Computed values

SrGa2Al6 [P4/mmm], neutral Al-on-Ga antisite, 36-atom cell, from the pure elements / rMS-RPBEl (remark: doubtful: it includes the strain energy of another functional's geometry) / defect formation energy 0.5 eV
ferroelectric orthorhombic HfO₂(110)/cubic Dy₂O₃(110) interface / r2SCAN+rVV10 / W_sep 3.33 J m⁻² / shortest interfacial contact distance 2.05 angstrom / interface dipole barrier 1.98 eV
Ag2AlGaS2Te2 [C2] / evGW@r2SCAN / calculated VBM–CBM gap 2.1 eV
cubic TiRhCuGa [F-43m, cubic], biaxially strained by +2.4% in the (111) plane / PBEsol / lowest zone-center optical phonon frequency (negative if imaginary) 93.22 cm^-1